First-principles data

* cubic Pt1 S1 Sb1 [P2₁3]: r2SCAN+rVV10 net moment per formula unit 0.00 μB
* monoclinic Ag1 Au1 Ni1 Pd1 [Cm]: GGA-PBE (remark: another spin order may be lower) magnetic moment 0.50 μB/formula unit
* orthorhombic Cu1 Mg4 O5 [Pnnm]: r²SCAN total spin moment per formula unit 0.00 μB
* monoclinic K3 Np1 O8 Si2 [C2/m]: r²SCAN total magnetic moment 2.00 μB/formula unit
* cubic Pt3 Pu1 [Pm-3m]: GGA-PBEsol (remark: doubtful) magnetic moment 0.26 μB per formula unit
* trigonal Cr5 Mn2 O12 Sb1 [P-3m1]: r²SCAN total spin moment per formula unit 0.00 μB
* MnCrP2 [P63/mmc]: PBEsol+SOC (remark: another spin order may be lower) total magnetization 1.15 μB per formula unit
* Sn2SeS [Pmn21]: r2SCAN+rVV10 magnetic moment per formula unit 0.00 μB